Calculated properties

formula & symmetry & case & theory & remark & base-10 logarithm of the tracer self-diffusion coefficient of copper (or an upper bound on it) in the perfect lattice at 600 K, from molecular dynamics with a universal machine-learning potential [cm²/s] \\
\hline
CuZr₃PS₄ & P2/m & element: Cu, temperature: 600, vacancies: 0 & PET-MAD, by classical dynamics & an upper limit & -5.32 \\